Simulation summary

compound	symmetry	system	theory	remark	result	measured
Nb4RbBr11	Pmma, orthorhombic	-	r²SCAN+rVV10	-	K/G 1.77; longitudinal acoustic velocity 3.17 km s⁻¹; speed of sound (transverse waves) 1.80 km s⁻¹; average sound speed v_avg 2.00 km s⁻¹; Debye temperature 199 K; theoretical minimum κ_L 0.42 W m-1 K-1	-
Cu4PdSr	F-43m, cubic	-	r²SCAN	-	density of states at the Fermi energy 0.23 per eV per atom	-
Au4AgCa3	P4/mmm, tetragonal	-	r²SCAN	-	real part of the dielectric constant at a wavelength of 633 nm -8.7; imaginary part of the dielectric constant at a wavelength of 633 nm 15	-
Ge3As2Te6	R-3m, rhombohedral	-	r²SCAN+rVV10	-	modulus of rigidity (G) 29.5 GPa; Young's modulus (Y) 71.4 GPa; Poisson's ratio 0.21; density 6.31 g/cm³; hydrostatic bulk modulus 38.2 GPa; universal anisotropy index A^U 1.3	density = 6.29 g/cm³ (trigonal, X-ray density)
Cu3Ag2(10-11) slab	R-3m, rhombohedral	d_slab = 4.7 Å	GGA-PBEsol	-	E_surf 1.36 J m-2	-
Pd7Ca2SrB2	R-3m, rhombohedral	-	r²SCAN	-	mean ε2 over 800–2500 nm (interband only, no Drude term) 40	-
UAgAc2S6	R3, rhombohedral	-	r²SCAN+rVV10 shifted to the HSE06 gap	-	theoretical onset energy in excess of the band gap E_g 0.20 eV; photon energy at which the direct absorption coefficient reaches 10 μm⁻¹ 2.71 eV; coefficient of direct absorption for 589 nm light 0.00 per μm; theoretical maximum power conversion efficiency of a 0.5 μm thick solar cell from direct absorption 11.6 %	-
NiPd2Pt2	I4/mmm	-	r²SCAN	-	volume 14.3 Å^3/atom	-
ZnAgRb2F6	I4/mmm, tetragonal	-	HSE	-	theoretical bandgap energy 2.16 eV	-
Pt6Sr2BSb	R-3m, rhombohedral	-	r²SCAN	-	ΔH_f -0.74 eV atom⁻¹	-
monolayer SnS/W(110) interface	-	-	r²SCAN+rVV10	the sheet didn't stay whole	work per unit area to rigidly separate the interface 3.881 J m-2; contact work function 5.094 eV; vacuum level shift on adding the 2D layer -0.693 eV	-
NbTiC	P3m1, trigonal	-	r²SCAN	-	CIE L* 76; a* value 0.00; CIELAB b* (+ yellow, − blue) 5; CIELAB chroma C* 5	-
K4IClBr2	I-4, tetragonal	-	r²SCAN	-	effective mass of electrons 0.50 m_e	-
tetragonal Ta5Ge3(211) on top of cubic Si(111)	-	-	r²SCAN+rVV10	-	minimum distance across the interface d_min 2.31 Å	-
Sr4Bi2O	I4mm	-	HSE	-	theoretical smallest direct band-gap energy E_g,dir 1.60 eV	-
RuBa2O5	I4mm, tetragonal	-	r²SCAN	-	magnetization M 0.00 μ_B/atom	-